DFT results

| formula | symmetry | functional | remark | formation energy [eV per atom] |
|---|---|---|---|---|
| C7H6N4Te3 | P-1 | rVV10 | - | 0.1 |
| Sr2Pt3ZnSi4 | P-4m2 | r2SCAN+rVV10 | - | -0.8 |
| H1 Mg1 N1 Sr1 | No. 160 | DFT (r2SCAN) | - | -0.6 |
| Ta2Co3Ga | P63/mmc | DFT-PBEsol | - | -0.3 |
| Al1 Rh1 Ru1 Ti1 | No. 216 | WC | doubtful: it includes the strain energy of another functional's geometry | -0.9 |
| Ce2 Eu1 S8 Si2 | No. 9 | DFT (r2SCAN) | - | -1.7 |
| Cu4 Pt3 | No. 146 | DFT (r2SCAN) | - | -0.1 |
| Al3 In3 N5 Sb1 | No. 8 | hybrid DFT (HSE06) | doubtful: it includes the strain energy of another functional's geometry | -0.4 |